Computed values

When W3Nb3Pt2 (space group P-4m2) is calculated with PBEsol, the electronic DOS in a window of about ±0.4 eV centered on the Fermi energy is 1.035 states/eV per atom.
When Ag substituting for Pd (next to 4 Al and 8 Pd) in TaPd6Al (space group P4/mmm) (1 in 24) is calculated with rev-vdW-DF2, the electronic DOS in a window of about ±0.4 eV centered on the Fermi energy is 0.378 states/eV per atom.